Simulation summary

Task: estimate the r2SCAN result for K2TlYO4 [P2/m].
Answer: average electron effective mass 0.37 m₀

Task: estimate the G₀W₀@r²SCAN result for BaIn2C2 [P-3m1].
Answer: theoretical smallest vertical QP gap minus fundamental QP gap (G₀W₀ without e–h interaction) 0.00 eV

Q: What does r²SCAN+rVV10 give for silica(100) (P41212)/Ba3As14(010)?
A: The shortest film–substrate distance is 2.35 Å.

Task: estimate the PBEsol result for ordered AgZnInTe0.5Se2.5 [P1].
Answer: cell volume per atom 26.5 Å³ per atom

Q: What does r²SCAN+rVV10 give for Pmn21 Cu3PSe4(010) on Fm-3m CaF2(111)?
A: The work of interfacial separation is 0.330 J m⁻², the shortest film–substrate distance is 2.43 Å and the interfacial dipole shift is 0.433 eV.

Q: What does r²SCAN+rVV10 give for C4H18N2O9P2Zn [P-1]?
A: The Pugh ratio (K/G) is 2.70, the compressional wave velocity is 4.62 km/s, the S-wave velocity VS is 2.30 km/s, the average speed of sound is 2.58 km/s, the characteristic Debye temperature Θ is 376 K and the minimum lattice thermal conductivity κ_min is 1.2 W m⁻¹ K⁻¹.

Task: estimate the r2SCAN result for the (111) surface of Mg5In3 [Fmmm] (ending in half a plane of In over Mg, In and Mg).
Answer: work function 3.88 eV

Q: What does r²SCAN+rVV10 give for the (210) surface of Mg4CdS5 [I-4]?
A: The E_vac − E_VBM is 6.58 eV.

Task: estimate the r2SCAN result for Sr2AgO3 [Immm].
Answer: plasma frequency ωp 2.72 eV, Fermi velocity vF (rms) 6.57 ×10⁵ m/s, ρ0 × λ 43.6 ×10⁻¹⁶ Ω m², smallest principal plasma frequency 0.15 eV, highest plasma frequency ωp in any direction 4.69 eV and ρ0λ along the best axis 14.6 ×10⁻¹⁶ Ω m²

Q: What does PET-OMat-S (machine-learned potential) give for CsNaZn2P2 [P-3m1]?
A: The lowest Γ-point phonon frequency excluding acoustic modes (imaginary reported as negative) is 49.56 cm^-1.

Task: estimate the r²SCAN+rVV10 result for C15H11Br2N3Zn [C2/c].
Answer: theoretical band gap Eg 2.74 eV

Q: What does N12 give for NaCaP [F-43m]?
A: The heat of formation is -0.64 eV/atom.

Task: estimate the r2SCAN result for Mn3Pd4Ga [I4/mmm] (remark: metallic, and in good metals electrons carry most of the heat).
Answer: Pugh ratio (K/G) 2.30, compressional wave velocity 4.97 km/s, S-wave velocity VS 2.61 km/s, average speed of sound 2.92 km/s, characteristic Debye temperature Θ 354 K and minimum lattice thermal conductivity κ_min 0.94 W m⁻¹ K⁻¹

Task: estimate the r²SCAN + SOC result for BaCaZnP2 [Cmc21] (remark: The undoped crystal's own electrons and holes change the coefficient by 10 μV/K or more up to 10¹⁸ per cm³ at 900 K, and the second set's often at heavier doping and lower temperature too. Those values hang on the gap, and on giving electrons and holes the same relaxation time. r2SCAN usually makes a gap too narrow. HSE06 gives these bands a gap of 1.18 eV).
Answer: intrinsic thermopower at 600 K -202 μV/K and intrinsic thermopower at 900 K -142 μV/K

Q: What does r2SCAN give for As 3d in A15 V3As (reference: arsenic, in space group 166)?
A: The binding energy EB (EF = 0) is 41.17 eV, the core-level shift (CLS) is -0.53 eV, the initial-state component of the XPS chemical shift is -0.56 eV and the final-state part of the XPS binding energy shift is 0.03 eV.

Task: estimate the PBEsol result for BaPtGe2 [R-3m].
Answer: theoretical band gap Eg 0.00 eV